Simulation summary

Calculations on Ag3CrSe4 (space group P-43m) with r²SCAN+rVV10 yield a C11 of 38.3 GPa, a C12 of 14.3 GPa and a C44 of 1.7 GPa.